Simulation summary

We ran r2SCAN on Nb$_2$RuB$_2$ [P4/mbm, tetragonal] and found that its volume of the unit cell is 118.6 Å³, its number of formula units Z is 2 and its volume per atom is 11.86 Å³.
We ran r2SCAN on SnSiO$_4$ [I4$_1$/amd, tetragonal] and found that its volume of the unit cell is 254.2 Å³ and its number of formula units Z is 4.
When MgHf$_2$B$_6$ [P6/mmm, hexagonal] is calculated with PBEsol, the volume of the unit cell is 86.79 Å³ and the number of atoms in the cell is 9.
We ran SevenNet-l3i5 (machine-learned potential) on Fe$_2$PdPt [I$\bar{4}$m2, tetragonal] and found that its volume of the unit cell (Z = 2) is 110.3 Å³.
When Rb$_2$LiPdF$_6$ [I4/mmm, tetragonal] is calculated with r2SCAN, the volume of the unit cell is 285.4 Å³ and the number of atoms in the cell is 20.
We ran r2SCAN on ZrTa$_3$NbN$_6$ [P6$_3$22, hexagonal] and found that its volume of the unit cell is 249.7 Å³, its number of atoms in the cell is 22 and its volume per atom is 11.35 Å³.
We ran r2SCAN on BaCdPF [R$\bar{3}$m, rhombohedral] and found that its volume of the unit cell (hexagonal axes) is 565.0 Å³ and its number of atoms in the cell is 24.
When WGeO$_4$ [P2$_1$3, cubic] is calculated with PBE, the volume of the unit cell is 447.8 Å³ and the number of formula units Z is 4.
We ran PBE on NaWOH3 [P-1] and found that its volume of the unit cell is 131.6 Å³ and its number of atoms in the cell is 12.
When Zr$_6$ZnPb$_2$ [P$\bar{6}$2m, hexagonal] is calculated with r2SCAN, the volume of the unit cell is 204.2 Å³ and the number of atoms in the cell is 9.
We ran PBEsol on Rb4K2Au4BrCl [Imm2] and found that its volume of the unit cell is 750.9 Å³ and its number of formula units Z is 2.
We ran PET-MAD-S 1.6+D3(BJ) (machine-learned potential) on Sb$_6$S$_2$Te$_7$ [C2/m, monoclinic] and found that its volume of the unit cell is 931.1 Å³, its number of formula units Z is 2 and its volume per atom is 31.04 Å³.